Calculated properties

Task: estimate the r2SCAN meta-GGA result for Ca2SrN2 [P-3m1].
Answer: unit cell volume (Z = 1) 92.25 Å³

Q: What does HSE06+D3 give for Al2SbSe4 [P4/nnc]?
A: The conventional cell volume is 688.8 Å³, the number of formula units Z is 4 and the volume per atom is 24.60 Å³.

Q: What does GFN1-xTB (tight binding) give for In5PAs4 [Cm]?
A: The conventional cell volume is 555.2 Å³ and the number of atoms in the cell is 20.

Task: estimate the SCAN result for AlP [I4mm].
Answer: unit-cell volume (Z = 2) 69.94 Å³

Q: What does r²SCAN+U give for MnNaF3 [Cmcm]?
A: The unit cell volume is 245.4 Å³ and the number of atoms in the cell is 20.

Task: estimate the PET-OMAD-S (machine-learned potential) result for Zr3ScB2C4 [Amm2].
Answer: conventional cell volume (20 atoms) 231.9 Å³

Q: What does r2SCAN meta-GGA give for Zn3Mn2MgS2Se4 [Cm]?
A: The unit cell volume is 553.9 Å³, the number of formula units Z is 2 and the volume per atom is 23.08 Å³.

Q: What does r²SCAN+rVV10 give for AlGaTl2Te4 [I-42m]?
A: The unit cell volume is 494.9 Å³, the number of formula units Z is 2 and the volume per atom is 30.93 Å³.

Q: What does GGA-PBEsol give for CrNaF6 [Fm-3m]?
A: The unit cell volume (32 atoms) is 538.6 Å³.

Q: What does MS0 give for full-Heusler AuBa2Sb?
A: The conventional cell volume is 561.8 Å³ and the number of atoms in the cell is 16.

Q: What does PET-OMat-S (machine-learned potential) give for Mn3Fe2Co [Pm]?
A: The cell volume is 66.72 Å³ and the number of atoms in the cell is 6.

Q: What does EAM (force field) give for CoPtPd [P3m1]?
A: The volume of the unit cell is 40.90 Å³, the number of atoms in the cell is 3 and the volume per atom is 13.63 Å³.

Q: What does HSE06+D3 give for POCl [P4/nmm]?
A: The unit cell volume (6 atoms) is 87.39 Å³.

Task: estimate the r²SCAN+rVV10 result for CrS2 [R-3m].
Answer: unit cell volume (hexagonal axes) 162.5 Å³ and number of formula units Z 3

Task: estimate the HISS result for TiHfCN [P2/m].
Answer: unit cell volume (8 atoms) 86.03 Å³

Task: estimate the GGA-PBE result for AuCs5Te2 [P6_3/mmc].
Answer: cell volume 1002 Å³ and number of atoms in the cell 16